Calculated properties

ThHf2O6 (P4_2/mnm)
functional: DFT-PBE
conventional cell volume (18 atoms): 257.0 Å³

HfSe (P6_3/mmc)
functional: DFT-r2SCAN
conventional cell volume (Z = 2): 76.80 Å³
volume per atom: 19.20 Å³

Ce3Al4Si6 (P-3m1)
functional: DFT-r2SCAN
conventional cell volume (13 atoms): 272.9 Å³
volume per atom: 20.99 Å³

ordered Ba1.5Ca0.5Mg (P4/mmm)
functional: HISS
conventional cell volume: 282.4 Å³
number of atoms in the cell: 6
volume per atom: 47.07 Å³

YAl4N5 (P2_1)
functional: DFT-r2SCAN
conventional cell volume (80 atoms): 916.8 Å³

Au5Pd2Zn (I4/mmm)
functional: DFT-r2SCAN
conventional cell volume (16 atoms): 262.8 Å³

CuInBr2I2 (P2/m)
functional: PBE+D3(BJ)
conventional cell volume: 178.8 Å³
number of atoms in the cell: 6

GaAl3PBi3 (Cm)
functional: PET-OMat-S (machine-learned potential)
conventional cell volume: 478.0 Å³
number of formula units Z: 2
volume per atom: 29.88 Å³

HfSiO4 (Cmmm)
functional: PBE+U
conventional cell volume (12 atoms): 125.1 Å³

CaTl3 (Pm-3m)
functional: PET-OMat-S (machine-learned potential)
conventional cell volume: 116.9 Å³
number of atoms in the cell: 4

beta-NaS (P63/mmc)
functional: PET-MAD-S 1.6 (machine-learned potential)
conventional cell volume: 175.1 Å³
number of atoms in the cell: 8

Cd3Ir2Ag (P4/mmm)
functional: DFT-r2SCAN
conventional cell volume (Z = 1): 102.8 Å³